Calculated properties

Within Boltzmann equation in r2SCAN, with Pt's mass set to 73, GeO8Pt2Zn2 (C2/m, #12) (temperature: 300, mass of: Pt, mass: 73.0) is found to have a κl,avg (300 K, BTE, r2SCAN, mass of one element modified) of 22.20 W m⁻¹ K⁻¹, a lattice thermal conductivity along the most conductive direction at 300 K (BTE, r2SCAN, atomic mass of one element changed) of 29.96 W m⁻¹ K⁻¹, a smallest principal component of the lattice thermal conductivity tensor at 300 K from the Boltzmann transport equation with r²SCAN and a modified mass for one element of 8.47 W m⁻¹ K⁻¹, a lattice thermal conductivity anisotropy κ_max/κ_min at 300 K with one element's mass changed (BTE, r2SCAN) of 3.54, a r2SCAN BTE isotope-pure κph at T = 300 K, averaged over directions, with one element assigned a different mass of 22.65 W m⁻¹ K⁻¹ and a mean relative phonon linewidth at 300 K (BTE, r2SCAN, one element's mass changed) of 1.10 %.
Sb2Te2S (R-3m) (temperature: 300, mass of: S, mass: 79.0) was studied in Boltzmann equation in r2SCAN+rVV10, with S's mass set to 79, where its κl,avg (300 K, BTE, r2SCAN, mass of one element modified) equals 1.39 W m⁻¹ K⁻¹, its lattice thermal conductivity along the most conductive direction at 300 K (BTE, r2SCAN, atomic mass of one element changed) equals 1.85 W m⁻¹ K⁻¹, its smallest principal component of the lattice thermal conductivity tensor at 300 K from the Boltzmann transport equation with r²SCAN and a modified mass for one element equals 0.47 W m⁻¹ K⁻¹, its lattice thermal conductivity anisotropy κ_max/κ_min at 300 K with one element's mass changed (BTE, r2SCAN) equals 3.90, its r2SCAN BTE isotope-pure κph at T = 300 K, averaged over directions, with one element assigned a different mass equals 1.39 W m⁻¹ K⁻¹ and its mean relative phonon linewidth at 300 K (BTE, r2SCAN, one element's mass changed) equals 6.60 %.
MgZn2O3 (Cmc21) (temperature: 300, mass of: Mg, mass: 65.4) was studied in Boltzmann equation in r2SCAN, with Mg's mass set to 65.4, where its κl,avg (300 K, BTE, r2SCAN, mass of one element modified) equals 43.58 W m⁻¹ K⁻¹, its lattice thermal conductivity along the most conductive direction at 300 K (BTE, r2SCAN, atomic mass of one element changed) equals 49.62 W m⁻¹ K⁻¹, its smallest principal component of the lattice thermal conductivity tensor at 300 K from the Boltzmann transport equation with r²SCAN and a modified mass for one element equals 40.25 W m⁻¹ K⁻¹, its lattice thermal conductivity anisotropy κ_max/κ_min at 300 K with one element's mass changed (BTE, r2SCAN) equals 1.23, its r2SCAN BTE isotope-pure κph at T = 300 K, averaged over directions, with one element assigned a different mass equals 48.56 W m⁻¹ K⁻¹ and its mean relative phonon linewidth at 300 K (BTE, r2SCAN, one element's mass changed) equals 0.75 %.
Within Boltzmann equation in r2SCAN+rVV10, with Cl's mass set to 126.9, ClI3Nb (C2/m, #12) (temperature: 300, mass of: Cl, mass: 126.9) is found to have a κl,avg (300 K, BTE, r2SCAN, mass of one element modified) of 1.35 W m⁻¹ K⁻¹, a lattice thermal conductivity along the most conductive direction at 300 K (BTE, r2SCAN, atomic mass of one element changed) of 3.08 W m⁻¹ K⁻¹, a smallest principal component of the lattice thermal conductivity tensor at 300 K from the Boltzmann transport equation with r²SCAN and a modified mass for one element of 0.39 W m⁻¹ K⁻¹, a lattice thermal conductivity anisotropy κ_max/κ_min at 300 K with one element's mass changed (BTE, r2SCAN) of 7.86, a r2SCAN BTE isotope-pure κph at T = 300 K, averaged over directions, with one element assigned a different mass of 1.36 W m⁻¹ K⁻¹ and a mean relative phonon linewidth at 300 K (BTE, r2SCAN, one element's mass changed) of 2.74 %.
zabuyelite (Li2CO3) (C2/c) (temperature: 300, mass of: Li, mass: 23.0) was studied in Boltzmann equation in r2SCAN, with Li's mass set to 23, where its κl,avg (300 K, BTE, r2SCAN, mass of one element modified) equals 5.36 W m⁻¹ K⁻¹, its lattice thermal conductivity along the most conductive direction at 300 K (BTE, r2SCAN, atomic mass of one element changed) equals 7.12 W m⁻¹ K⁻¹, its smallest principal component of the lattice thermal conductivity tensor at 300 K from the Boltzmann transport equation with r²SCAN and a modified mass for one element equals 3.54 W m⁻¹ K⁻¹, its lattice thermal conductivity anisotropy κ_max/κ_min at 300 K with one element's mass changed (BTE, r2SCAN) equals 2.01, its r2SCAN BTE isotope-pure κph at T = 300 K, averaged over directions, with one element assigned a different mass equals 5.44 W m⁻¹ K⁻¹ and its mean relative phonon linewidth at 300 K (BTE, r2SCAN, one element's mass changed) equals 3.33 %.